{"compound": "Ir2Te5", "space_group": "P1", "method": "r2SCAN+rVV10", "total spin moment [μB per formula unit]": 0.00}
{"compound": "hexagonal triberyllium dinitride", "method": "DFT-r2SCAN", "total magnetic moment per formula unit [μB]": 0.00}
{"compound": "Fe2Ga2S5", "space_group": "P-3m1, #164", "method": "r2SCAN+rVV10", "magnetic moment [μB per formula unit]": 0.00}
{"compound": "1:2 ordered perovskite barium cobalt niobate", "method": "DFT (LDA)", "remark": "other calculations of this phase find no net moment", "magnetic moment [μB/formula unit]": 3.00}
{"compound": "Zr4CuP5", "space_group": "P-3m1", "method": "DFT-r2SCAN", "net magnetic moment per formula unit [μB]": 0.00}
{"compound": "Mn2VO4", "space_group": "C2/m, #12", "method": "DFT-r2SCAN", "magnetic moment per formula unit [μB]": 3.00}
{"compound": "SnVO4", "space_group": "Cmmm", "method": "r2SCAN+U", "magnetic moment per formula unit [μB]": 1.00}
{"compound": "LiCuAl2Se4", "space_group": "Pc, #7", "method": "DFT-r2SCAN", "net moment [μB per formula unit]": 0.00}
{"compound": "TbLuBr3", "space_group": "C2/m, #12", "method": "r2SCAN+rVV10", "remark": "4f moments left out", "net magnetic moment [μB/formula unit]": 0.00}
{"compound": "Pb2RuNbO6", "space_group": "P4/mmm", "method": "DFT (LDA)", "remark": "another spin order may be lower", "net magnetic moment per formula unit [μB]": 0.52}
{"compound": "Co2AlSi2", "space_group": "P-3m1, #164", "method": "DFT-r2SCAN", "total magnetic moment [μB/formula unit]": 0.00}
{"compound": "GdIr3B2", "space_group": "P6/mmm, #191", "method": "DFT-r2SCAN", "remark": "the magnetic order is undecided", "magnetic moment per formula unit [μB]": 7.28}
{"compound": "Ti4CoIr3", "space_group": "Cmmm, #65", "method": "DFT-HSE06", "remark": "another spin order may be lower", "total spin moment [μB per formula unit]": 2.14}
{"compound": "Mn2CrTe3", "space_group": "P63/mcm", "method": "r2SCAN+rVV10", "total spin moment per formula unit [μB]": 4.00}
{"compound": "Sr4ON2", "space_group": "P2/m", "method": "DFT-r2SCAN", "net magnetic moment per formula unit [μB]": 0.00}
{"compound": "SrGaGeH", "space_group": "P3m1", "method": "DFT-PBE", "net moment per formula unit [μB]": 0.00}
{"compound": "NiAlTaO6", "space_group": "P-31c", "method": "r2SCAN+U", "magnetic moment per formula unit [μB]": 0.00}
{"compound": "Sc2CF2", "space_group": "C2/m, #12", "method": "DFT-r2SCAN", "total spin moment [μB/formula unit]": 0.00}
{"compound": "NaTiVCl6", "space_group": "C2/c, #15", "method": "r2SCAN+U", "total spin moment [μB/formula unit]": 4.00}
{"compound": "FeSi", "space_group": "P6/mmm", "method": "DFT-HSE06", "remark": "other calculations of this phase find no net moment", "net magnetic moment [μB/formula unit]": 2.37}
{"compound": "CeAu4Bi", "space_group": "P63mc, #186", "method": "DFT-r2SCAN", "remark": "the magnetic order is undecided", "total magnetic moment per formula unit [μB]": 0.00}
{"compound": "Tl3TcO5", "space_group": "P63mc, #186", "method": "DFT-r2SCAN", "magnetic moment [μB per formula unit]": 0.00}
{"compound": "K2NpBr2Cl4", "space_group": "I4/mmm, #139", "method": "r2SCAN+U", "magnetic moment per formula unit [μB]": 0.00}
{"compound": "Cd3ZnSe4", "space_group": "P-43m, #215", "method": "DFT-r2SCAN", "magnetic moment per formula unit [μB]": 0.00}
{"compound": "Hg2GeTe4", "space_group": "I-4", "method": "r2SCAN+rVV10", "magnetic moment [μB/formula unit]": 0.00}
{"compound": "Ni9PdSb2", "space_group": "P4/mmm, #123", "method": "DFT-r2SCAN", "net moment [μB per formula unit]": 2.22}
{"compound": "SrZrSe3", "space_group": "R-3", "method": "r2SCAN+rVV10", "magnetic moment [μB per formula unit]": 0.00}
{"compound": "Na2ZrS3", "space_group": "Immm, #71", "method": "rev-vdW-DF2", "net magnetic moment per formula unit [μB]": 0.00}
{"compound": "Sc2Co3Ga", "space_group": "P-3m1, #164", "method": "DFT-r2SCAN", "net magnetic moment [μB per formula unit]": 0.00}
{"compound": "PtCo5", "space_group": "P-62m, #189", "method": "BEEF-vdW", "total magnetic moment per formula unit [μB]": 8.60}
{"compound": "Fe2TaVO6", "space_group": "R3", "method": "DFT-r2SCAN", "total spin moment [μB per formula unit]": 2.0}
{"compound": "Sr15B4N14", "space_group": "P4, #75", "method": "DFT-r2SCAN", "total magnetic moment per formula unit [μB]": 0.00}